r2SCAN meta-GGA gives BaSrNF [R3m] (at 300 kelvin) a median free path (heat carriers) of 9.3 nm, a median speed (heat carriers) of 2.3 km/s and a median lifetime (heat carriers) of 4.0 ps.
r2SCAN meta-GGA predicts that CaSnWO₆ [P3̄1c] (at 600 kelvin) has a median free path (heat carriers) of 11 nm, a median speed (heat carriers) of 2.6 km/s and a median lifetime (heat carriers) of 5.0 ps.
r2SCAN meta-GGA gives Fe3Ge [Pm-3m] (at 600 K) a median free path (heat carriers) of 4.6 nm, a median speed (heat carriers) of 2.6 km/s and a median lifetime (heat carriers) of 1.8 ps.
r2SCAN+U predicts that Ag2FeGaO4 [P-3m1] (at 600 K) has a median free path (heat carriers) of 20 nm, a median speed (heat carriers) of 3.6 km/s and a median lifetime (heat carriers) of 5.4 ps.